Computed values

Crystal  Space group  System  Functional  Result
orthorhombic Ta5Cr  Cmmm  -  SevenNet-l3i5 (machine-learned potential)  shear modulus (Hill average) 36.68 GPa; Young's modulus (Hill average) 103.6 GPa; Poisson's ratio (Hill average) 0.412; longitudinal speed of sound in a polycrystal 4.029 km/s; transverse speed of sound in a polycrystal 1.556 km/s; elastic Debye temperature 202.4 K
tetragonal TlSb2O4Br  P4/mmm  -  MACE-MPA-0 (machine-learned potential)  shear modulus (Hill average) 25.54 GPa; Young's modulus (Hill average) 66.64 GPa; elastic constant C11 155.0 GPa; elastic constant C12 103.1 GPa; elastic constant C13 21.74 GPa; elastic constant C33 45.90 GPa
rhombohedral Nb4N3  R-3m  -  PET-MAD-S 1.6 (machine-learned potential)  shear modulus (Hill average) 72.99 GPa; Young's modulus (Hill average) 193.1 GPa; elastic constant C11 268.1 GPa; elastic constant C12 79.41 GPa; elastic constant C13 209.1 GPa; elastic constant C33 318.5 GPa
trigonal CaScCu2Ge2  P-3m1  -  SevenNet-0 (machine-learned potential)  shear modulus (Hill average) 29.08 GPa; Young's modulus (Hill average) 77.26 GPa; elastic constant C11 140.6 GPa; elastic constant C12 71.19 GPa; elastic constant C13 47.30 GPa; elastic constant C33 90.30 GPa
monoclinic ScSbSe3  P21/m  -  PET-OMat-S (machine-learned potential)  shear modulus (Hill average) 13.18 GPa; Young's modulus (Hill average) 33.25 GPa; highest zone-centre vibration of the computed cell 262.8 cm⁻¹; Poisson's ratio (Hill average) 0.262; longitudinal speed of sound in a polycrystal 2.942 km/s; transverse speed of sound in a polycrystal 1.671 km/s
trigonal Li2TiBr6  P-31m  on the lattice of Li2HfBr6  MACE-MPA-0+D3(BJ) (machine-learned potential)  shear modulus (Hill average) 8.38 GPa; Young's modulus (Hill average) 20.75 GPa; elastic constant C11 38.61 GPa; elastic constant C12 8.21 GPa; elastic constant C13 1.32 GPa; elastic constant C33 24.89 GPa
Ir2RhCo2  Cmcm  -  PET-OMat-S (machine-learned potential)  shear modulus (Hill average) 149.8 GPa; Young's modulus (Hill average) 367.2 GPa; highest zone-centre vibration of the computed cell 245.1 cm⁻¹; energy of mixing from Rh3Co2 and Ir3Co2 in the I4/mmm structure -5.689 meV/atom; Poisson's ratio (Hill average) 0.225; longitudinal speed of sound in a polycrystal 5.214 km/s
SrLiIn4Pd2  Immm  -  PET-OMat-S (machine-learned potential)  shear modulus (Hill average) 15.96 GPa; Young's modulus (Hill average) 43.51 GPa; Poisson's ratio (Hill average) 0.363; longitudinal speed of sound in a polycrystal 3.274 km/s; transverse speed of sound in a polycrystal 1.517 km/s; elastic Debye temperature 179.0 K
rhombohedral SrPbF6  R-3  -  SevenNet-0 (machine-learned potential)  shear modulus (Hill average) 17.48 GPa; Young's modulus (Hill average) 42.59 GPa; elastic constant C11 43.87 GPa; elastic constant C12 6.83 GPa; elastic constant C13 21.90 GPa; elastic constant C33 41.17 GPa
triclinic C17Fe5PtO16  P-1  -  rVV10  shear modulus (Hill average) 4.68 GPa; Young's modulus (Hill average) 12.41 GPa; Poisson's ratio (Hill average) 0.326
orthorhombic In2AlAs3  C2221  -  PET-OMat-S (machine-learned potential)  shear modulus (Hill average) 29.45 GPa; Young's modulus (Hill average) 74.76 GPa; Poisson's ratio (Hill average) 0.269; Vickers hardness (empirical estimate) 4.447 GPa; longitudinal speed of sound in a polycrystal 4.377 km/s; transverse speed of sound in a polycrystal 2.460 km/s
monoclinic Li5GaO4  P2/m  -  SevenNet-l3i5 (machine-learned potential)  shear modulus (Hill average) 56.45 GPa; Young's modulus (Hill average) 141.7 GPa; Poisson's ratio (Hill average) 0.256; longitudinal speed of sound in a polycrystal 7.238 km/s; transverse speed of sound in a polycrystal 4.148 km/s; elastic Debye temperature 671.6 K
monoclinic Li2Pb2Se3  C2/m  -  PET-OMAD-S (machine-learned potential)  shear modulus (Hill average) 13.81 GPa; Young's modulus (Hill average) 34.18 GPa; highest zone-centre vibration of the computed cell 364.2 cm⁻¹; Poisson's ratio (Hill average) 0.238; longitudinal speed of sound in a polycrystal 2.496 km/s; transverse speed of sound in a polycrystal 1.464 km/s
monoclinic Ce2RhGe  P21/m  -  MACE-MPA-0 (machine-learned potential)  shear modulus (Hill average) 19.12 GPa; Young's modulus (Hill average) 52.50 GPa; Poisson's ratio (Hill average) 0.373; longitudinal speed of sound in a polycrystal 3.421 km/s; transverse speed of sound in a polycrystal 1.540 km/s; elastic Debye temperature 180.6 K
LiLa2CuO2Te2  P-4m2  -  MACE-MPA-0 (machine-learned potential)  shear modulus (Hill average) 31.63 GPa; Young's modulus (Hill average) 81.66 GPa; elastic constant C11 126.4 GPa; elastic constant C12 38.86 GPa; elastic constant C13 44.23 GPa; elastic constant C33 85.95 GPa
trigonal Co3NiCu8  P-3m1  -  EAM (force field)  shear modulus (Hill average) 57.97 GPa; Young's modulus (Hill average) 151.8 GPa; elastic constant C11 237.6 GPa; elastic constant C12 95.33 GPa; elastic constant C13 71.06 GPa; elastic constant C33 247.1 GPa